- hexagonal BaAgP in P6$_3$/mmc: r2SCAN elastic shear modulus 36 GPa, elastic modulus 88 GPa